Simulation summary

Crystal & Symmetry & Theory & Electron count per formula unit in the interstitial region \\
\hline
orthorhombic Au2 Ba6 Mg1 & Immm & DFT-r2SCAN & 0.24 \\